Simulation summary

Hf2Y2N3 (C2/m) was studied in DFT (r2SCAN), where its elastic constant C44 equals 128 GPa, its elastic constant C55 equals 107 GPa, its elastic constant C66 equals 120 GPa, its elastic constant C15 equals 49.6 GPa, its elastic constant C25 equals -4.3 GPa and its elastic constant C35 equals 15.3 GPa. AlIn3P3Sb (Pm) was studied in PET-OMat-S (machine-learned potential), where its bulk elastic modulus equals 55 GPa. Within r2SCAN+rVV10 shifted to the HSE06 gap, PdKPS4 (P42/mnm) is found to have a calculated absorption threshold measured from the band-gap energy of 0.44 eV, an energy at which direct absorption first reaches 10 per micrometre of 3.39 eV, a linear absorption coefficient (direct transitions, 589 nm) of 0.00 per μm and an ideal solar conversion efficiency of a 0.5 micron thick PV cell without phonon-assisted absorption of 3.5 %. Na2Cu(SeO4)2 (P-1) was studied in DFT (r2SCAN), where its VB effective density of states at 300 K equals 5.9e+20 cm^-3, its ΔE to next VB (same spin) equals 0.68 eV and its ΔE to VB top of opposite spin equals 0.48 eV. HfPtSn (F-43m) was studied in r2SCAN + spin-orbit coupling, where its valence-band spin-orbit splitting ΔSO equals 0.53 eV, its valence-band spin-splitting energy equals 22 meV, its spin splitting ΔCB equals 8 meV and its conduction-band spin-splitting coefficient α equals 0.22 eV Å. Within DFT (r2SCAN), Nb4Mn6AuGa (P-3m1) is found to have a shear modulus of 83 GPa and an elastic modulus (E) of 205 GPa. Within r2SCAN+rVV10, hexagonal AlN(0001)A/trigonal SrMg2N2(0001) is found to have a work of separation W_sep of 2.44 J/m2, a shortest interfacial contact distance of 1.93 Å and an interface dipole potential of 0.185 eV. Within DFT (r2SCAN), TaBeB (C2/m) is found to have an average volume per atom of 9.9 A^3/atom. CaK2Si4O10 (P-1) was studied in DFT (r2SCAN), where its effective mass of holes at an angle of 22° to [011] equals 8.7 m_e and its effective mass of holes at an angle of 11° to [01−1] equals 17 m_e. An aluminum interstitial in Al5Bi3O12 (Ia-3d) was studied in hybrid DFT (HSE06), where its ε(1+/3+) − Ev equals 3.03 eV and its Ec − ε(1+/3+) equals 1.33 eV. Sr6N3I2Cl (P-3m1) was studied in r2SCAN+rVV10, where its electron density-of-states effective mass equals 1.3 m_e, its Nc at 300 K equals 3.6e+19 cm^-3, its energy separation between the two lowest conduction bands equals 0.07 eV, its mh equals 13 m_e, its hole DOS mass mdh equals 24 m_e and its VB effective density of states at 300 K equals 3e+21 cm^-3. BiPm6O12 (R-3) was studied in DFT (r2SCAN), where its formation energy per atom equals -3.12 eV per atom. Within MACE-MPA-0 (machine-learned potential), Ni2Fe5Mn (Pmmm) is found to have a lowest optical phonon frequency at Γ (imaginary shown as negative) of 122.6 1/cm. Within r2SCAN+rVV10, TlGaCl4 (Pnma) is found to have a number of 3p electrons per chlorine atom in filled states of 5.4 and a Cl 3p-band center vs. VBM (occupied states) of -1.50 eV. Within DFT (r2SCAN), Zr2RhPt (Amm2) is found to have an absorptive part of the interband relative permittivity at 3 eV of 15 and an absorptive part of the interband relative permittivity at 5 eV of 11. Within r2SCAN+rVV10, C10H18N2O7 (Pc) is found to have a number of 2p electrons per nitrogen atom in filled states of 3.1 and a N 2p-band center vs. VBM (occupied states) of -6.74 eV. Within DFT (r2SCAN), TbHP4O12 (P21/c) is found to have an elastic constant C11 of 106 GPa, an elastic constant C12 of 12.0 GPa, an elastic constant C13 of 26.2 GPa, an elastic constant C22 of 72.1 GPa, an elastic constant C23 of 15.5 GPa and an elastic constant C33 of 65.6 GPa. Within r2SCAN with HSE06 band edges, the sulfur vacancy in Ir2S3 (diiridium trisulfide) (Pbcn) (4c site at fractional coordinates (0, 0.55, 0.25), growth optimized for forming this defect) is found to have an E_form at the VBM (q = 0) of 2.28 eV and an E_form at the VBM (q = -2) of 4.92 eV. Within LAK, delta-SnAu (uniaxial [0001] strain of +1.5%) (remark: doubtful) is found to have an elastic strain energy of 1.296 meV atom⁻¹. Zr2TiO6 (P42/mnm) was studied in r2SCAN shifted to the HSE06 gap, where its long-wavelength index of refraction equals 2.18, its ε_inf equals 4.73, its refractive index at 589 nm equals 2.24, its static electronic birefringence equals 0.118, its birefringence at 589 nm equals 0.123 and its Abbe no. equals 26. Holes in Ba2MgSi2O7 (dibarium magnesium disilicate) (C2/c) was studied in HSE06 + spin-orbit coupling, where its Seebeck coefficient α for a doping density of 1e+18/cm³ at 300 K equals 699 uV/K, its Seebeck coefficient α for a doping density of 1e+19/cm³ at 300 K equals 500 uV/K, its Seebeck coefficient α for a doping density of 1e+20/cm³ at 300 K equals 303 uV/K and its Seebeck coefficient α for a doping density of 1e+21/cm³ at 300 K equals 121 uV/K. Within r2SCAN+rVV10, PbTlPS4 (P21/m) is found to have an energy above hull (E_hull) of 0.0 meV atom⁻¹, an E_coh of 3.60 eV per atom, a D_calc of 5.43 g/cm^3 and a formation energy with SOC of -0.493 eV per atom. When PbTlPS4 (orthorhombic, Pnma) is measured, the density is 5.405 g/cm³ (X-ray density). V2AlBiO8 (P-3m1) was studied in r2SCAN shifted to the HSE06 gap + spin-orbit coupling, where its index of refraction at 589 nm for light polarized perpendicular to the c-axis equals 2.20 and its index of refraction for c-polarized light (589 nm) equals 2.27. Within PBEsol+DMFT, a neutral V vacancy (7-fold site) in V2Se3 (C2/m) (30-atom cell) is found to have a largest long-lived d-shell local moment in the paramagnetic state of 0.450 μB and a max. d-shell μ_inst of 1.917 μB. A random alloy of Mo3S3Se (R-3) was studied in DFT (r2SCAN), where its avg. NN spacing (Mo–S) equals 2.44 Å and its avg. NN spacing (Mo–Se) equals 2.58 Å. Within r2SCAN+U, FeMn2KO6 (P-31m) is found to have a D_calc of 3.55 g/cm^3 and a ΔE vs. competing phases of 19 meV atom⁻¹. NiCoSrAs2 (I-4m2) was studied in DFT (r2SCAN), where its number of 3d electrons per cobalt atom in filled states equals 7.9, its EF-referenced center of mass of the occupied Co 3d partial DOS equals -2.30 eV, its number of 3d electrons per nickel atom in filled states equals 8.9, its EF-referenced center of mass of the occupied Ni 3d partial DOS equals -2.27 eV, its number of 4s electrons per arsenic atom in filled states equals 1.7 and its EF-referenced center of mass of the occupied As 4s partial DOS equals -11.76 eV. Within DFT (r2SCAN), Pt3BaGeSi (Cmcm) is found to have an absorptive part of the interband relative permittivity at 3 eV of 14 and an absorptive part of the interband relative permittivity at 5 eV of 6.2. Within DFT (r2SCAN), Ti3PdS6 (P-31c) is found to have a lightness (L*) of 68, a CIELAB a* (+ red, − green) of 1, a CIELAB b* of 6 and a C* value in CIELAB color space of 6. Sn2Ge8Se3S3Te4 (Amm2) was studied in DFT (r2SCAN) (remark: doubtful: the gap is so narrow that the bands may be inverted), where its conduction-band effective mass equals 0.19 m_e. MoWZr (Imma) was studied in DFT (r2SCAN), where its lightness (L*) equals 83, its CIELAB a* (+ red, − green) equals -2, its CIELAB b* equals 2 and its C* value in CIELAB color space equals 3. tetragonal Ta5Si3(101)/orthorhombic Sr2Sn(100) was studied in r2SCAN+rVV10, where its shortest interfacial contact distance equals 2.94 Å and its interface dipole potential equals 2.36 eV.